DFT results

tetragonal AgAlSe2 (101)/tetragonal AlInAs2 (100) [zincblende (110)] / r2SCAN+rVV10 / interface separation energy: 0.653 J/m^2 / shortest nearest-neighbor distance across the interface: 2.43 Å / interface dipole Δ: 0.0504 eV
orthorhombic perovskite KNbO3 (010)/tetragonal CuInSe2 (110) / r2SCAN+rVV10 / interface separation energy: 0.841 J/m^2 / shortest nearest-neighbor distance across the interface: 2.21 Å / interface dipole Δ: -0.767 eV
rhombohedral PdCoO2 (0001)/cubic LaRu2 (111) / r2SCAN+rVV10 / interface separation energy: 4.46 J/m^2 / shortest nearest-neighbor distance across the interface: 2.05 Å / ΔΦ (PdCoO2 relative to LaRu2): 5.13 eV
R-3m Bi2Te3(0001) on F-43m ZnTe(111)B / r2SCAN+rVV10 / interface separation energy: 0.32 J/m^2 / shortest nearest-neighbor distance across the interface: 2.72 Å
full-Heusler Co2FeAl (110)/cubic LaRh2 (110) / r2SCAN+rVV10 / interface separation energy: 3.59 J/m^2 / shortest nearest-neighbor distance across the interface: 2.42 Å / ΔΦ (Co2FeAl relative to LaRh2): 1.02 eV
emplectite BiCuS2 (001)/trigonal CaCd2P2 (0001) / r2SCAN+rVV10 / interface separation energy: 0.651 J/m^2 / shortest nearest-neighbor distance across the interface: 2.30 Å / interface dipole Δ: 0.629 eV
tetragonal Ba2Nb5O9 (001)/hexagonal LiO (10-10) / r2SCAN+rVV10 (remark: this method failed a lab check: work of separation) / interface separation energy: 1.97 J/m^2
tetragonal Nb5Se4 (110)/α-Al (111), coincidence cell 4 / r2SCAN+rVV10 / interface separation energy: 1.14 J/m^2 / shortest nearest-neighbor distance across the interface: 2.59 Å / ΔΦ (Nb5Se4 relative to Al): -0.347 eV
hexagonal Nb4AlC3 (0001)/cubic ZnS (110) / r2SCAN+rVV10 (remark: this method failed a lab check: work of separation) / interface separation energy: 2.31 J/m^2
orthorhombic Sn2S3 (001)/t-ZrO2 (001) / r2SCAN+rVV10 / interface separation energy: 0.470 J/m^2 / shortest nearest-neighbor distance across the interface: 2.31 Å / interface dipole Δ: -0.167 eV
hexagonal CdSe (11-20)/cubic BAs (110) / r2SCAN+rVV10 / interface separation energy: 0.464 J/m^2 / shortest nearest-neighbor distance across the interface: 2.06 Å / interface dipole Δ: -0.515 eV
CuAu (101) in contact with YF3 (010) / r2SCAN+rVV10 (remark: this method failed a lab check: a work of adhesion's change between two substrates) / work of interfacial separation per unit area: 0.42 J/m^2 / work of adhesion (limited to the metal's work of cohesion): 0.42 J/m^2 / θc: 134 °
P42/mnm IrO2(100) on Pnma CaTiO3(001) / r2SCAN+rVV10 (remark: this method failed a lab check: work of separation) / interface separation energy: 2.45 J/m^2
F-43m AlAs(100) on F-43m ZnSe(100), fit 2 / r2SCAN+rVV10 / interface separation energy: 2.72 J/m^2 / shortest nearest-neighbor distance across the interface: 2.39 Å / interface dipole Δ: -0.455 eV
trigonal Si3N4 (10-10)/cubic Li2AgSb (110) / r2SCAN+rVV10 / interface separation energy: 1.54 J/m^2 / shortest nearest-neighbor distance across the interface: 1.91 Å / interface dipole Δ: 0.96 eV
H-phase Ti2AlN (10-10)/orthorhombic NiSi (001) / r2SCAN+rVV10 / interface separation energy: 2.48 J/m^2 / shortest nearest-neighbor distance across the interface: 1.86 Å / ΔΦ (Ti2AlN relative to NiSi): -0.61 eV
tetragonal VNi3 (001)/rhombohedral AlF3 (01-12) / r2SCAN+rVV10 (remark: this method failed a lab check: work of separation) / interface separation energy: 0.812 J/m^2
I41/amd Mo2N(100) on I4/mmm La2O2Te(102) / r2SCAN+rVV10 (remark: this method failed a lab check: work of separation) / interface separation energy: 1.14 J/m^2
P6/mmm YGa2(0001) on R-3m Bi3Se4(0001) / r2SCAN+rVV10 / interface separation energy: 2.48 J/m^2 / shortest nearest-neighbor distance across the interface: 2.87 Å / ΔΦ (YGa2 relative to Bi3Se4): -1.49 eV
F-43m BeTe(100) on P42/mnm MgF2(100) / r2SCAN+rVV10 / interface separation energy: 0.445 J/m^2 / shortest nearest-neighbor distance across the interface: 1.56 Å / interface dipole Δ: 0.946 eV
Pb (111) in contact with rutile-structured GeO2 (101) / r2SCAN+rVV10 (remark: this method failed a lab check: a work of adhesion's change between two substrates) / work of interfacial separation per unit area: 0.740 J/m^2 / work of adhesion (limited to the metal's work of cohesion): 0.739 J/m^2 / θc: 54.0 °
Pm-3m HoHg(110) on P-3m1 CaMg2Bi2(0001) / r2SCAN+rVV10 (remark: this method failed a lab check: work of separation) / interface separation energy: 1.29 J/m^2
Ag(111) on N-ended TaN(0001) (tungsten carbide structure) / r2SCAN+rVV10 / work of interfacial separation per unit area: 1.83 J/m^2 / work of adhesion (limited to the metal's work of cohesion): 1.83 J/m^2 / θc: 61.5 ° / interface spacing: 2.02 Å
CuAu-type NbIr (101)/rhombohedral Ga2O3 (0001) / r2SCAN+rVV10 (remark: this method failed a lab check: work of separation) / interface separation energy: 2.49 J/m^2